With r2SCAN+rVV10, we obtain for cubic BaO(100) covered by cubic CoAl(110) a shortest nearest-neighbor distance across the interface of 3.32 Å and an interface dipole barrier of 1.81 eV.

With r²SCAN, we obtain for Rb6Au2O (space group P21/c) a volume of 42.8 Å^3/atom.

With r²SCAN, we obtain for Li2CaPuO6 (space group R-3) an energy above the hull (EAH) of 134 meV per atom, a cohesive energy (E_coh) of 4.90 eV/atom, a ρ of 5.17 g/cm3 and a formation energy with SOC of -2.430 eV/atom.

With r²SCAN, we obtain for V6ZnAl (space group Amm2) a compression modulus of 136 GPa.